Computed values

IrCo$_{2}$Al$_{4}$ (space group R-3m) by HSE06 -> average DOS within approximately ±0.4 eV of the Fermi level 0.429 states/eV per atom
Rb$_{6}$OPo$_{2}$ (space group P-3m1) by MS-B86bl (remark: doubtful) -> hole conductivity effective mass (directional harmonic mean) 1.582 m₀
InAl$_{3}$P$_{2}$Sb$_{2}$ (space group Cm), ε$_{biax}$ = +1% in the (001) plane by SevenNet-0 (machine-learned potential) -> volume per atom 27 Å³/atom
Zr$_{2}$CrSi$_{2}$ (space group C2/m) by r2SCAN -> ρλ along the worst axis 60.5 ×10⁻¹⁶ Ω m²
SnSbF5 (space group Pbcm) by r2SCAN+rVV10 -> m*$_{e}$ (∥ layers) 1.5 m₀, density of states effective mass for electrons 1.5 m₀, effective density of states at the conduction band edge at 300 K 4.4e+19 cm⁻³, energy distance from the lowest conduction band to the next 0.31 eV, hole effective mass m$_{p}$* 3.8 m₀, in-plane effective mass of holes 3.2 m₀
Ba$_{2}$SrSi$_{6}$O$_{12}$N$_{2}$ (space group P-3) by r2SCAN -> c$_{V}$(298 K) 0.499 kJ/(kg K)
K$_{2}$PuS$_{3}$ (space group C2/m) by r2SCAN+rVV10 -> volume per atom 27 Å³/atom
LiCaPO$_{4}$ (space group P31c) by r2SCAN -> conduction-band Fröhlich electron–phonon coupling constant 4.39, electron polaron binding energy 209 meV, polaron-renormalized electron effective mass 1.8 m₀, effective longitudinal optical phonon frequency 45 meV